HSE06 run on AgZnInSe₃ (silver zinc indium selenide) (C222₁, orthorhombic) finished: unit cell volume = 634.1 Å³, number of atoms in the cell = 24